## BaZrxGe1−xO3 (x = 0.75)–PbZrO3 heterointerface, strained to PbZrO3 (001)
a dielectric-dependent hybrid with spin–orbit coupling results
VBO (BaZr0.75Ge0.25O3 − PbZrO3): -1.032 eV
theoretical band gap of BaZr0.75Ge0.25O3: 5.327 eV
theoretical band gap of PbZrO3: 3.495 eV

## MnPdAuZn in I-4m2, No. 119
r²SCAN results
average volume per atom: 15.1 A^3/atom